DFT results

r2SCAN+U predicts that SrCo(SeO4)2 (space group R-3) has a bulk modulus of 60 GPa. r²SCAN gives HfPt5Zn2 (space group I4/mmm) a bulk modulus of 219 GPa. r2SCAN+rVV10 gives Tl5I2Br3 (space group C2/m) a bulk modulus of 18 GPa. GGA-PBEsol gives WRh3 (space group P63/mmc) a bulk modulus of 321 GPa.